DFT results

crystal & space group & functional & p-type doping limit above the VBM [eV] & depth of the n-type pinning level below the bottom of the conduction band [eV] \\
\hline
ZrSrN$_{2}$ & R$\bar{3}$m, no. 166 & the study of doping limits (r2SCAN, against HSE06's band edges) & 0.66 & -1.20 \\